According to r2SCAN+rVV10, rock salt LuBi in Fm-3m has a S_vib at 50 K of 18.6 J/(mol K), a S_vib at 100 K of 44.2 J/(mol K), a S_vib at 200 K of 76.2 J/(mol K), a S_vib at 298 K of 95.6 J/(mol K), a S_vib at 600 K of 130.2 J/(mol K) and a S_vib at 1000 K of 155.6 J/(mol K). At the PET-OMAD-S (machine-learned potential) level, Ti3AlC in Pm-3m shows a lowest optical phonon frequency at Γ (imaginary shown as negative) of 248.1 1/cm, an average linear CTE at 300 K of 5.903 10⁻⁶/K, a heat-capacity-weighted average of the mode Grüneisen parameters at 300 K of 1.111, a heat capacity at 300 K under constant pressure of 101.85 J/(mol K) and an entropy at 298.15 K of 104.05 J/(mol K). At the PET-OMAD-S (machine-learned potential) level, zinc blende GaSb shows an average linear CTE at 300 K of 6.458 10⁻⁶/K, a heat-capacity-weighted average of the mode Grüneisen parameters at 300 K of 0.668, a heat capacity at 300 K under constant pressure of 47.86 J/(mol K) and an entropy at 298.15 K of 78.82 J/(mol K). In experiments on GaSb (F-43m), the linear thermal expansion coefficient is 6.1 10⁻⁶/K (cubic, single crystal, 300 K), the Grüneisen parameter is 0.75 (high-temperature value, thermal expansion), the heat capacity is 11.6 cal/(mol K) (298 K, calorimetry) and the standard entropy is 18.18 cal/(mol K) (298.15 K). According to DFT (r2SCAN), Mn6Sn2CN in P4/mmm has an energy above the convex hull of 0.0 meV atom⁻¹, an atomisation energy per atom of 4.06 eV/atom, an electronic density of states at the Fermi level N(EF) of 0.33 per eV per atom, a bare electronic specific heat coefficient γ of 7.8 mJ/(mol K²), a density of 7.10 g/cm3 and a formation energy with SOC of -0.229 eV/atom. According to DFT (r2SCAN), delta′-SrSiO3 in P21/c has a S_vib at 50 K of 7.0 J/(mol K), a S_vib at 100 K of 26.0 J/(mol K), a S_vib at 200 K of 64.0 J/(mol K), a S_vib at 298 K of 95.0 J/(mol K), a S_vib at 600 K of 165.0 J/(mol K) and a S_vib at 1000 K of 224.0 J/(mol K). In experiments on SrSiO3 (C2/c), the standard entropy is 23 cal/(mol K) (298 K). At the PBEsol+DMFT level, Co2NiAl2 in R3m shows a γel of 45.770 mJ/(mol K²). At the PBEsol+DMFT level, Hf7Mo in P4/mmm shows a γel of 30.952 mJ/(mol K²). At the DFT (r2SCAN) level, Fe5Co2 in C2/m shows an energy above the convex hull of 29 meV atom⁻¹, an atomisation energy per atom of 4.80 eV/atom, an electronic density of states at the Fermi level N(EF) of 0.38 per eV per atom, a bare electronic specific heat coefficient γ of 6.23 mJ/(mol K²) and a density of 8.21 g/cm3. According to PBEsol+DMFT at 600 K with a fixed double counting, Ti5Mn4 in R-3 (double counting: fixed, bands: pbesol, kelvin: 600) has a magnetic-ion PDOS normalized to the total DOS at the poorer DMFT gap edge (0 when the gap is absent or determined by a wide band) of 0.00 % and an electronic heat capacity coefficient by DMFT of 47.7 mJ/(mol K²). According to DFT (r2SCAN), ScPd6Cu in P4/mmm has an energy above the convex hull of 33 meV atom⁻¹, an atomisation energy per atom of 4.52 eV/atom, an electronic density of states at the Fermi level N(EF) of 0.88 per eV per atom, a bare electronic specific heat coefficient γ of 16.48 mJ/(mol K²) and a density of 10.37 g/cm3. At the DFT (r2SCAN) level, Ru2AlGe in Fm-3m shows an energy above the convex hull of 9 meV atom⁻¹, an atomisation energy per atom of 5.52 eV/atom, an electronic density of states at the Fermi level N(EF) of 0.46 per eV per atom, a bare electronic specific heat coefficient γ of 4.36 mJ/(mol K²) and a density of 9.44 g/cm3. At the DFT (r2SCAN) level, ZrCr2 in Cmcm shows an energy above the convex hull of 127 meV atom⁻¹, an atomisation energy per atom of 4.09 eV/atom, an electronic density of states at the Fermi level N(EF) of 0.75 per eV per atom, a bare electronic specific heat coefficient γ of 5.34 mJ/(mol K²) and a density of 6.50 g/cm3. Experimentally, ZrCr2 (phase not stated) has a density of 6.8 g/cm³. At the PBEsol+DMFT level, W3TiSe4Te4 in Pmm2 shows a γel of 8.10 mJ/(mol K²). According to DFT (r2SCAN), MgAg4In in C2/m has an energy above the convex hull of 7 meV atom⁻¹, an atomisation energy per atom of 2.70 eV/atom, an electronic density of states at the Fermi level N(EF) of 0.25 per eV per atom, a bare electronic specific heat coefficient γ of 3.60 mJ/(mol K²) and a density of 8.68 g/cm3. At the DFT (r2SCAN) level, Y2Ag in P4/mmm shows an energy above the convex hull of 29 meV atom⁻¹, an atomisation energy per atom of 3.90 eV/atom, an electronic density of states at the Fermi level N(EF) of 0.73 per eV per atom, a bare electronic specific heat coefficient γ of 5.19 mJ/(mol K²) and a density of 5.80 g/cm3. At the r2SCAN, harmonic, at constant volume level, Na2O2 in P-62m shows a molar heat capacity at constant volume at 298 K (harmonic, r²SCAN) of 83.6 J/(mol K). In experiments on Na2O2 (P-62m), the heat capacity is 89.39 J/(mol K) (298 K).